Simulation summary

rutile iridium dioxide was studied in r²SCAN+rVV10, where its net magnetic moment μ equals 0.0 μB/atom.